First-principles data

HSE06 hybrid DFT run on TlV4O8 (space group Cm) finished: computed minimum direct band gap = 1.66 eV, crystallographic density Dx = 6.04 g/cm3, E_compound − E_competing phases = 25 meV/atom
HSE06 hybrid DFT run on CuCo5O8 (space group R-3m) finished: computed minimum direct band gap = 2.12 eV
HSE06 hybrid DFT run on K3TlMn2Br8 (space group P-3m1) finished: computed minimum direct band gap = 4.50 eV, computed electronic band gap Eg with SOC included = 4.21 eV
HSE06 hybrid DFT run on Ba2CuTi2F14 (space group C2/c) finished: computed minimum direct band gap = 5.08 eV
r2SCAN+rVV10 run on CuC3N7H4 (space group P-1) finished: computed minimum direct band gap = 1.02 eV
HSE06 hybrid DFT run on Sm6NiBr10 (space group P-1) (remark: 4f levels left out) finished: computed minimum direct band gap = 0.70 eV
GW (G0W0@r2SCAN) run on GaNbO4 (space group I-4) finished: computed minimum direct band gap = 7.68 eV, Z_VBM = 0.76, Z factor at the conduction band edge = 0.87, computed electronic band gap Eg with SOC included = 7.68 eV, computed min. direct gap (incl. SOC) = 7.68 eV
HSE06 hybrid DFT run on C5H4O3 (space group P212121) finished: computed minimum direct band gap = 4.98 eV, computed electronic band gap Eg with SOC included = 4.98 eV
HSE06 hybrid DFT run on SrEu(CN2)Cl2 (space group Cm) finished: computed minimum direct band gap = 3.31 eV
HSE06 hybrid DFT run on CsAgPtBr6 (space group P312) finished: computed minimum direct band gap = 2.17 eV, computed electronic band gap Eg with SOC included = 2.14 eV, computed min. direct gap (incl. SOC) = 2.17 eV
HSE06 hybrid DFT run on BaPt(AsO4)2 (space group P-3) finished: computed minimum direct band gap = 4.31 eV, computed electronic band gap Eg with SOC included = 4.25 eV, computed min. direct gap (incl. SOC) = 4.28 eV
HSE06 hybrid DFT run on CdSbAt (space group P21/m) finished: computed minimum direct band gap = 0.73 eV, computed electronic band gap Eg with SOC included = 0.47 eV, computed min. direct gap (incl. SOC) = 0.47 eV
HSE06 hybrid DFT run on CuFeVO5 (space group Pnnm) finished: computed minimum direct band gap = 3.36 eV
HSE06 hybrid DFT run on V2O3F (space group Amm2) finished: computed minimum direct band gap = 2.05 eV
HSE06 hybrid DFT run on As2TeSe2 (space group P21/c) finished: computed minimum direct band gap = 1.85 eV
HSE06 hybrid DFT run on In3AlN4 (space group Cm) finished: computed minimum direct band gap = 1.41 eV, computed electronic band gap Eg with SOC included = 1.41 eV
HSE06 hybrid DFT run on MgAs2Te4 (space group R-3m) finished: computed minimum direct band gap = 1.11 eV
HSE06 hybrid DFT run on Ce2CdN2Se2 (space group P42/nmc) finished: computed minimum direct band gap = 1.91 eV, computed electronic band gap Eg with SOC included = 1.74 eV, computed min. direct gap (incl. SOC) = 1.74 eV
HSE06 hybrid DFT run on PbVO2(PO4) (space group P21/c) finished: computed minimum direct band gap = 3.67 eV, computed electronic band gap Eg with SOC included = 3.62 eV, computed min. direct gap (incl. SOC) = 3.64 eV
HSE06 hybrid DFT run on W2NCl8 (space group P-1) finished: computed minimum direct band gap = 1.26 eV
HSE06 hybrid DFT run on Sr2BeP2 (space group Cmc21) finished: computed minimum direct band gap = 1.32 eV, computed electronic band gap Eg with SOC included = 0.27 eV, computed min. direct gap (incl. SOC) = 1.32 eV
r2SCAN+rVV10 run on C6H14N4O2 (space group C2/c) finished: computed minimum direct band gap = 5.74 eV
HSE06 hybrid DFT run on CsNdZnTe3 (space group Cmcm) (remark: 4f levels left out) finished: computed minimum direct band gap = 2.12 eV, computed electronic band gap Eg with SOC included = 1.89 eV
HSE06 hybrid DFT run on RaAg2O4 (space group I41/a) finished: computed minimum direct band gap = 2.45 eV, computed electronic band gap Eg with SOC included = 2.31 eV, computed min. direct gap (incl. SOC) = 2.34 eV
HSE06, corrected for spin-orbit coupling run on KV2O4(IO3)3 (space group Ima2) finished: computed minimum direct band gap = 2.93 eV
HSE06 hybrid DFT run on BaCa3Se4 (space group P63/mmc) finished: computed minimum direct band gap = 3.53 eV, computed electronic band gap Eg with SOC included = 2.63 eV
HSE06 hybrid DFT run on AgS2IO8 (space group C2/m) finished: computed minimum direct band gap = 3.27 eV, computed electronic band gap Eg with SOC included = 2.98 eV, computed min. direct gap (incl. SOC) = 3.15 eV
HSE06 hybrid DFT run on CsGdO2 (space group P63/mmc) finished: computed minimum direct band gap = 4.21 eV, computed electronic band gap Eg with SOC included = 4.18 eV
r2SCAN+U run on CeTiF6 (space group Immm) finished: computed minimum direct band gap = 1.86 eV
r2SCAN+U+rVV10 run on Bi2CoSnO6 (space group P21) finished: computed minimum direct band gap = 3.13 eV
HSE06 hybrid DFT run on Cs3GaGe2O7 (space group C2/c) finished: computed minimum direct band gap = 4.99 eV, computed electronic band gap Eg with SOC included = 4.99 eV
HSE06 hybrid DFT run on CuGa5Te8 (space group P-42m) finished: computed minimum direct band gap = 1.08 eV